DFT results

According to r2SCAN, Co4PdIn5 (space group P4/mmm, tetragonal) has an EFG tensor eigenvalue Vzz for Pd of -1.15 ×10²¹ V/m², an EFG asymmetry parameter η at the Pd site of 0.77, a Pd quadrupolar coupling magnitude of 18.4 MHz and a highest ν_NQR(Pd) of 5.05 MHz. According to r2SCAN, PdV2O6 (space group C2/m, monoclinic) has an EFG tensor eigenvalue Vzz for V of 4.24 ×10²¹ V/m², an EFG asymmetry parameter η at the V site of 0.02, a V quadrupolar coupling magnitude of 5.34 MHz and a highest ν_NQR(V) of 1.14 MHz. At the r²SCAN+rVV10 level, C13H13CuN3O3 (space group P21, monoclinic) shows an EFG tensor eigenvalue Vzz for Cu of -14.0 ×10²¹ V/m², an EFG asymmetry parameter η at the Cu site of 0.22, a Cu quadrupolar coupling magnitude of 74.3 MHz and a highest ν_NQR(Cu) of 37.4 MHz. According to r2SCAN, ordered Hf0.75Ti0.25Zn (space group P4/mmm, tetragonal) has an EFG tensor eigenvalue Vzz for Ti of -0.53 ×10²¹ V/m², an EFG asymmetry parameter η at the Ti site of 0.78, a Ti quadrupolar coupling magnitude of 3.17 MHz and a highest ν_NQR(Ti) of 0.635 MHz. At the r2SCAN level, Mg2SnF6 (space group P-31m, trigonal) shows an EFG tensor eigenvalue Vzz for Mg of 0.40 ×10²¹ V/m², an EFG asymmetry parameter η at the Mg site of 0.00, a Mg quadrupolar coupling magnitude of 1.94 MHz, a highest ν_NQR(Mg) of 0.581 MHz, an EFG tensor eigenvalue Vzz for Sn of -2.05 ×10²¹ V/m² and an EFG asymmetry parameter η at the Sn site of 0.00. According to r2SCAN, Ba2Sr3InGa5 (space group P-6m2, hexagonal) has an EFG tensor eigenvalue Vzz for Ba of -5.01 ×10²¹ V/m², an EFG asymmetry parameter η at the Ba site of 0.00, a Ba quadrupolar coupling magnitude of 28.6 MHz, a highest ν_NQR(Ba) of 14.3 MHz, an EFG tensor eigenvalue Vzz for In of 3.28 ×10²¹ V/m² and an EFG asymmetry parameter η at the In site of 0.00. According to r2SCAN, TiWCr (space group I4mm, tetragonal) has an EFG tensor eigenvalue Vzz for Cr of 0.74 ×10²¹ V/m², an EFG asymmetry parameter η at the Cr site of 0.00, a Cr quadrupolar coupling magnitude of 2.70 MHz and a highest ν_NQR(Cr) of 1.35 MHz. At the r²SCAN+rVV10 level, BaSnAs2 (space group I4/mcm) shows an EFG tensor eigenvalue Vzz for As of -23.5 ×10²¹ V/m², an EFG asymmetry parameter η at the As site of 0.58, an As quadrupolar coupling magnitude of 177 MHz and a highest ν_NQR(As) of 93.1 MHz. At the r²SCAN+U level, BaNp(PO4)2 (space group C2/c, monoclinic) shows an EFG tensor eigenvalue Vzz for Ba of -10.9 ×10²¹ V/m², an EFG asymmetry parameter η at the Ba site of 0.32, a Ba quadrupolar coupling magnitude of 62.1 MHz, a highest ν_NQR(Ba) of 31.6 MHz, an EFG tensor eigenvalue Vzz for P of -0.64 ×10²¹ V/m² and an EFG asymmetry parameter η at the P site of 0.57. According to r2SCAN, NbPd6Sb (space group P4/mmm) has an EFG tensor eigenvalue Vzz for Nb of 0.28 ×10²¹ V/m², an EFG asymmetry parameter η at the Nb site of 0.00, a Nb quadrupolar coupling magnitude of 2.20 MHz, a highest ν_NQR(Nb) of 0.367 MHz, an EFG tensor eigenvalue Vzz for Sb of 1.26 ×10²¹ V/m² and an EFG asymmetry parameter η at the Sb site of 0.00. According to r²SCAN+rVV10, Sn5GeSe6 (space group C2/m, monoclinic) has an EFG tensor eigenvalue Vzz for Ge of 0.95 ×10²¹ V/m², a Ge quadrupolar coupling magnitude of 4.50 MHz and a highest ν_NQR(Ge) of 0.748 MHz. At the r2SCAN level, CaAl3Ge (space group I4mm, tetragonal) shows an EFG tensor eigenvalue Vzz for Ca of 0.04 ×10²¹ V/m², an EFG tensor eigenvalue Vzz for Ge of 1.16 ×10²¹ V/m², an EFG asymmetry parameter η at the Ge site of 0.02, a Ge quadrupolar coupling magnitude of 5.51 MHz and a highest ν_NQR(Ge) of 0.919 MHz. According to r2SCAN, AgAu7In2Sb2 (space group C2/m, monoclinic) has an EFG tensor eigenvalue Vzz for Sb of 11.5 ×10²¹ V/m², an EFG asymmetry parameter η at the Sb site of 0.46, a Sb quadrupolar coupling magnitude of 151 MHz and a highest ν_NQR(Sb) of 43.5 MHz. According to r2SCAN, YMnCuGe2 (space group I-4m2, tetragonal) has an EFG tensor eigenvalue Vzz for Cu of 0.64 ×10²¹ V/m², an EFG asymmetry parameter η at the Cu site of 0.00, a Cu quadrupolar coupling magnitude of 3.41 MHz, a highest ν_NQR(Cu) of 1.70 MHz, an EFG tensor eigenvalue Vzz for Ge of -7.10 ×10²¹ V/m² and an EFG asymmetry parameter η at the Ge site of 1. According to r2SCAN, Nb2V4Zn3N3 (space group C2/c, monoclinic) has an EFG tensor eigenvalue Vzz for Nb of 2.00 ×10²¹ V/m², an EFG asymmetry parameter η at the Nb site of 0.22, a Nb quadrupolar coupling magnitude of 15.5 MHz and a highest ν_NQR(Nb) of 2.57 MHz. At the r2SCAN level, HoNiP (space group P63/mmc, hexagonal) shows an EFG tensor eigenvalue Vzz for Ni of 5.31 ×10²¹ V/m², an EFG asymmetry parameter η at the Ni site of 0.00, a Ni quadrupolar coupling magnitude of 20.8 MHz, a highest ν_NQR(Ni) of 10.4 MHz, an EFG tensor eigenvalue Vzz for P of -0.34 ×10²¹ V/m² and an EFG asymmetry parameter η at the P site of 0.00.